Calculated properties

We ran r²SCAN on orthorhombic Ag1 F5 Fr1 [Immm, orthorhombic] and found that its mean electron mass is 0.15 m_e.
We ran HSE06 on monoclinic Ag2 S6 Sc2 Sn1 [C2/m, monoclinic] and found that its mean electron mass is 0.64 m_e.
When trigonal I1 O6 Sr1 Y1 [P-31c, trigonal] is calculated with r²SCAN, the mean electron mass is 0.75 m_e.
We ran r²SCAN on rhombohedral Al1 La1 O6 Sc1 Y1 [R3, rhombohedral] (-1% uniaxial strain along [11-20]) (remark: doubtful) and found that its mean electron mass is 3.35 m_e.
When Ruddlesden–Popper Li2SrTa2O7 [Cmcm, orthorhombic] is calculated with r²SCAN, the mean electron mass is 0.50 m_e.
We ran r2SCAN+rVV10 on triclinic C26H34Cl2N6O4 [P-1, triclinic] and found that its mean electron mass is 41.00 m_e.
When tetragonal Nb1 O4 Sc1 [I41/a, tetragonal] is calculated with r²SCAN, the mean electron mass is 2.50 m_e.
We ran r2SCAN+rVV10 on SnO [Pca21] and found that its mean electron mass is 0.48 m_e.
When orthorhombic Ba3 Mo1 O9 Y2 [Immm, orthorhombic] is calculated with r²SCAN, the mean electron mass is 1.80 m_e.
We ran rVV10 on triclinic C4H10Se [P1, triclinic] and found that its mean electron mass is 0.92 m_e.
When hexagonal Fr1 Lu1 Te2 [P63/mmc, hexagonal] is calculated with HISS, the mean electron mass is 0.41 m_e.
When tetragonal Ag1 Br7 Cs2 [I4/mmm, tetragonal] is calculated with r2SCAN+rVV10, the mean electron mass is 0.21 m_e.